Simulation summary

GdYbS₃ (Cmcm) by r²SCAN → E_hull 54 meV/atom, cohesive energy 5.17 eV/atom, density ρ 6.27 g/cm³, energy of formation including the spin-orbit interaction -2.212 eV/atom
4H-silicon carbide, Al_{Si}-Hᵢ pair by HSE → (0/-2) defect level above the top of the valence band 2.59 eV, (0/-2) defect level below the bottom of the conduction band 0.55 eV
DyAgSe₂ (I4₁md) by r²SCAN → density ρ 7.23 g/cm³ [observed: density = 7.29 g/cm³ (tetragonal, AgYbS2 type, X-ray)]
HgCd₂S₃ (Cc), (133̄) facet, HgCd₂S₃ termination above HgCd₂S₃, from the bulk band edges by HSE → surface electron affinity (EA) 4.96 eV
CaNiRuB₂ (I4̄m2) by r²SCAN → shear modulus 71.5 GPa, Young modulus 173 GPa, lateral contraction ratio ν 0.21, density ρ 5.36 g/cm³, B 88.8 GPa, A^U 1.3
Ca₃As₂ (calcium arsenide) (P6₃/mmc) by TASK → conduction-band effective mass 1.03 m₀
TiTa₅Nb₂ (I4/mmm) by r²SCAN → shear modulus 54.4 GPa, Young modulus 148 GPa, lateral contraction ratio ν 0.37, density ρ 13.2 g/cm³, B 184 GPa, A^U 0.09
Mo₃CuAl₂ (Amm2) by GGA-PBEsol → calculated energy gap 0.00 eV